| Crystal | Space group | Functional | Result |
|---|---|---|---|
| CrReF7 | No. 107 | r2SCAN+U | density 5.28 g/cm3 |
| RbNaMn2P2 | No. 99 | r²SCAN | density 3.36 g/cm3; energy above the convex hull of competing phases 15 meV atom⁻¹; cohesion energy 3.17 eV per atom |